Calculated properties

## Ru₂P₂S [Pnnm]
r²SCAN+rVV10 results
magnetic moment per atom: 0.0 μ_B/atom

## Cs₂MnSnSe₄ [Fddd]
r²SCAN+rVV10 results
magnetic moment per atom: 0.0 μ_B/atom

## YCo₃Ni₂ [P6/mmm]
r²SCAN results
magnetic moment per atom: 1.0 μ_B/atom

## La2MgIn [P4/mmm]
r²SCAN results
magnetic moment per atom: 0.0 μ_B/atom

## BaAl₄S₇ [Pmn2₁]
HSE06 results
magnetic moment per atom: 0.0 μ_B/atom

## Ba₈Rh₃Au₂ [C2/m]
r²SCAN results
magnetic moment per atom: 0.0 μ_B/atom

## Na₂CdMoF₈ [C2/m]
r²SCAN+U results
magnetic moment per atom: 0.2 μ_B/atom

## ZrMn₆Fe₆ [Cm]
r²SCAN results
magnetic moment per atom: 1.5 μ_B/atom

## brownmillerite Ca₂Co₂O₅ [Ima2]
v2-sregTM results
remark: not the ground state
magnetic moment per atom: 0.7 μ_B/atom

## dhcp cobalt [P6₃/mmc]
r²SCAN results
magnetic moment per atom: 1.8 μ_B/atom
lab value: Co (hexagonal): saturation moment per atom = 1.715 μB (saturation moment at 0 K)

## UHSI [R3m]
r²SCAN+rVV10 results
magnetic moment per atom: 0.5 μ_B/atom

## MgFe₂Mo₂O₈Cl₂ [C2/m]
r²SCAN results
magnetic moment per atom: 0.0 μ_B/atom

## Y₂NiSnSe₆ [P1]
r²SCAN+rVV10 results
remark: the magnetic order is undecided
magnetic moment per atom: 0.0 μ_B/atom

## manganese germanium diphosphide chalcopyrite
LDA results
magnetic moment per atom: 0.0 μ_B/atom

## K₂HgSnSe₄ [I4̄2m]
HSE06+D3 results
magnetic moment per atom: 0.0 μ_B/atom

## CoFe [R3̄m]
LDA results
magnetic moment per atom: 1.5 μ_B/atom
lab value: CoFe (phase not stated): saturation moment per atom = 2.4 μB (293 K)

## CrB-type YCo
r²SCAN results
magnetic moment per atom: 0.0 μ_B/atom
lab value: YCo (amorphous): saturation moment per atom = 0.3 μB (film, 4.2 K)

## EuCuSeF [P4/nmm]
r²SCAN results
magnetic moment per atom: 1.8 μ_B/atom

## ZrFe5Ga7 [Imm2]
r²SCAN results
magnetic moment per atom: 0.9 μ_B/atom

## CoHfF₆ [R3̄]
r²SCAN+U results
magnetic moment per atom: 0.0 μ_B/atom

## AgCuCdSiS₄ [Pc]
r²SCAN+rVV10 results
magnetic moment per atom: 0.0 μ_B/atom

## Eu5Ge3 [I4/mcm]
r²SCAN results
magnetic moment per atom: 4.4 μ_B/atom

## TiRuO₄ [Cmmm]
r²SCAN results
magnetic moment per atom: 0.0 μ_B/atom

## Pt₃P₇ [P2₁/c]
r²SCAN+rVV10 results
magnetic moment per atom: 0.0 μ_B/atom